Calculated properties

[r2SCAN+rVV10] Pb2HgCrO6 (P-1): elastic constant (C11) = 113 GPa, elastic constant (C12) = 22.5 GPa, elastic constant (C13) = 35.0 GPa, elastic constant (C22) = 90.8 GPa, elastic constant (C23) = 9.7 GPa, elastic constant (C33) = 55.9 GPa
[r2SCAN meta-GGA] Sn2TiSc3N2 (P3m1): elastic constant (C11) = 239 GPa, elastic constant (C12) = 73.5 GPa, elastic constant (C13) = 62.3 GPa, elastic constant (C33) = 255 GPa, elastic constant (C44) = 81.0 GPa, elastic constant (C14) = 2.0 GPa
[r2SCAN meta-GGA] ZnMg31O32 (Pm-3m): elastic constant (C11) = 308 GPa, elastic constant (C12) = 97.3 GPa, elastic constant (C44) = 154 GPa
[r2SCAN+U and PBEsol+U] Mo2TiBa3O9 (C2): elastic constant (C46) = -1.1 GPa
[r2SCAN+rVV10] La6As3P2Te (C2/m): elastic constant (C44) = 70.9 GPa, elastic constant (C55) = 36.6 GPa, elastic constant (C66) = 32.3 GPa, elastic constant (C15) = 18.0 GPa, elastic constant (C25) = -9.4 GPa, elastic constant (C35) = -7.8 GPa
[r2SCAN meta-GGA] In2AgNi (Imm2): elastic constant (C11) = 164 GPa, elastic constant (C12) = 73.8 GPa, elastic constant (C13) = 72.6 GPa, elastic constant (C22) = 156 GPa, elastic constant (C23) = 60.3 GPa, elastic constant (C33) = 75.0 GPa
[r2SCAN meta-GGA] Au4HfSc (P4/mmm): elastic constant (C11) = 189 GPa, elastic constant (C12) = 145 GPa, elastic constant (C13) = 106 GPa, elastic constant (C33) = 292 GPa, elastic constant (C44) = 67.7 GPa, elastic constant (C66) = 104 GPa
[r2SCAN meta-GGA] InPdPt2 (P4/mmm): elastic constant (C11) = 246 GPa, elastic constant (C12) = 185 GPa, elastic constant (C13) = 170 GPa, elastic constant (C33) = 245 GPa, elastic constant (C44) = 69.4 GPa, elastic constant (C66) = 90.7 GPa